DFT results

## InGaAl2P4 (Pmm2)
PET-OMAD-S (machine-learned potential) results
unit-cell volume: 171.9 Å³
number of formula units Z: 1

## Be6S5O (P31m)
PBEsol+D3(BJ) results
unit-cell volume: 148.7 Å³
number of atoms in the cell: 12
volume per atom: 12.39 Å³